{"formula": "(110)-oriented Ag2PdF6 surface", "sg": "P4_2/mnm, tetragonal", "case": "outermost layer F, subsurface 2 F, from the bulk band edges", "xc": "r²SCAN", "surface ionization energy [eV]": 7.52}
{"formula": "MgRh4Ir", "sg": "C2/m, monoclinic", "xc": "r²SCAN", "states at Fermi level with spin-orbit coupling [per eV per atom]": 1.29, "cohesive energy with spin-orbit coupling [eV/atom]": 4.97}
{"formula": "SbTeSe glass (atomic ratio Sb:Te:Se = 21:14:65)", "xc": "r2SCAN+rVV10", "density [g/cm³]": 5.083, "Young's modulus [GPa]": 17.495, "mean bond length [Å]": 2.596, "formation energy [eV/atom]": -0.044}
{"formula": "BaMg2Bi2(0001) (P-3m1)/WSe2(0001) (P6_3/mmc) stack", "xc": "r2SCAN+rVV10", "work of separation [J/m²]": 0.364, "shortest distance across [Å]": 3.00}
{"formula": "Fe14IrGa", "sg": "Cmmm, orthorhombic", "xc": "r²SCAN", "plasma frequency [eV]": 4.46, "rms Fermi velocity [×10⁵ m/s]": 4.34, "resistivity times mean free path [×10⁻¹⁶ Ω m²]": 13.6, "lowest plasma frequency [eV]": 4.08, "highest plasma frequency [eV]": 4.92, "resistivity times mean free path along best axis [×10⁻¹⁶ Ω m²]": 10.6}
{"formula": "TiSiC2", "sg": "R3m, rhombohedral", "case": "biaxial ε_∥ = +2%, (0001) plane", "xc": "PBEsol", "remark": "doubtful", "mean electronic relative permittivity": 13.98, "long-wavelength refractive index (mean over directions)": 3.739}
{"formula": "InVO4(001) (Cmcm) grown on GeO2(100) (P4_2/mnm)", "xc": "r2SCAN+rVV10 with HSE06 band edges", "valence offset (film less substrate) [eV]": -0.34, "conduction offset (film less substrate) [eV]": 0.56}
{"formula": "α-quartz GeO2", "case": "P_Ge–Si_Ge pair", "xc": "HSE06", "remark": "P_Ge–Si_Ge(-1) has rearranged away from the named sites; the host may rearrange around P_Ge–Si_Ge(-1)", "transition level above valence band (+1/-1) [eV]": 5.31, "transition level below conduction band (+1/-1) [eV]": 0.16}
{"formula": "TiCrP", "sg": "P-62m, hexagonal", "xc": "r²SCAN", "compliances at 0 K (S11 + S12) [1/TPa]": 2.38, "compliances at 0 K (S13) [1/TPa]": -0.90, "compliances at 0 K (S33) [1/TPa]": 4.05}
{"formula": "Sc2CBi", "sg": "R-3m, rhombohedral", "xc": "r²SCAN", "shear modulus [GPa]": 50.3, "Young's modulus [GPa]": 129, "Poisson ratio": 0.28, "density [g/cm³]": 6.84, "hydrostatic bulk modulus [GPa]": 95.6, "universal anisotropy index": 0.61}
{"formula": "Y13Ru2", "sg": "P-1", "xc": "r²SCAN", "net magnetic moment [μB/atom]": 0.00}
{"formula": "Zn3MoN4", "sg": "Pmn21", "xc": "r²SCAN", "Frohlich mass (hole) [m_e]": 1.6, "Frohlich mass (electron) [m_e]": 1.7}